calcium copper vanadium oxide CaCuV2O7 (P21/c, monoclinic), temperature: 300 | Boltzmann equation in r2SCAN+U | average phonon linewidth-to-frequency ratio at 300 K from the Boltzmann transport equation with r2SCAN+U: 3.45 % | relative contribution of phonon coherences to the lattice thermal conductivity at 300 K (BTE, r2SCAN+U): 30.16 %
chromium titanium vanadium oxide Cr2TiV2O10 (P21/m, monoclinic), temperature: 300 | Boltzmann equation in r2SCAN+U | average phonon linewidth-to-frequency ratio at 300 K from the Boltzmann transport equation with r2SCAN+U: 1.10 % | relative contribution of phonon coherences to the lattice thermal conductivity at 300 K (BTE, r2SCAN+U): 6.97 %